Computed values

NiRhO4 [Cmmm] / r2SCAN+U / saturation magnetization 0.011 T / spin polarisation at the Fermi level -32 %
Co2Ni5Pd5 [C2/m] / r²SCAN / saturation magnetization 0.74 T / spin polarisation at the Fermi level -71 %
K2NaNpO4 [P2/m] / r2SCAN+U / saturation magnetization 0.18 T
Y5In2Bi [I4/mcm] / r²SCAN / saturation magnetization 0.11 T / spin polarisation at the Fermi level 70 %
CoNiZn2 [Cmmm] / r²SCAN / saturation magnetization 0.30 T / spin polarisation at the Fermi level -8 %
Na2Rh3O6 [C2/m] / r²SCAN / saturation magnetization 0.090 T / spin polarisation at the Fermi level -69 %
Mg3HfCo8 [P3m1] / r²SCAN / saturation magnetization 0.87 T / spin polarisation at the Fermi level -55 %
KNa2CeI6 [R3] / r2SCAN+U / saturation magnetization 0.027 T
ScHf4TaGe4 [P4/m] / r²SCAN / saturation magnetization 0.046 T / spin polarisation at the Fermi level 12 %
Fr4NaHg3F12 [Im-3m] / r²SCAN / saturation magnetization 0.030 T / spin polarisation at the Fermi level -96 %
Ba2EuTe3 [P-3m1] / r2SCAN+rVV10 / saturation magnetization 0.34 T / spin polarisation at the Fermi level 91 %
SrAgMnCl6 [P-31c] / r2SCAN+U+rVV10 / saturation magnetization 0.21 T / spin polarisation at the Fermi level 100 %
SrV6O11 [Cmcm] / r2SCAN+U / saturation magnetization 0.37 T / spin polarisation at the Fermi level 100 %
KNp2Br6 [C2/m] / r2SCAN+rVV10 / saturation magnetization 0.31 T
LaGd3O4Cl4 [Amm2] / r²SCAN / saturation magnetization 0.38 T
K2HgUCl6 [R3] / r2SCAN+U / saturation magnetization 0.062 T
Fe3O2F4 [Cmmm] / r2SCAN+U / saturation magnetization 0.12 T
CrNi2 [C2/m] / r²SCAN / saturation magnetization 0.13 T / spin polarisation at the Fermi level -24 %
Co7Ni2 [P-31m] / r²SCAN / saturation magnetization 1.72 T / spin polarisation at the Fermi level -71 %
Ti2CoRh [P4/mmm] / r²SCAN / saturation magnetization 0.33 T / spin polarisation at the Fermi level 44 %
MnIrCl6 [C2] / r2SCAN+U+rVV10 / saturation magnetization 0.25 T / spin polarisation at the Fermi level 100 %
MgHf3Fe8 [R3m] / r²SCAN / saturation magnetization 1.01 T / spin polarisation at the Fermi level -26 %
CaLa2Mg5 [I4/mmm] / r²SCAN / saturation magnetization 0.019 T / spin polarisation at the Fermi level 7 %
Eu2UF8 [I4/mmm] / r2SCAN+U / saturation magnetization 1.00 T / spin polarisation at the Fermi level 100 %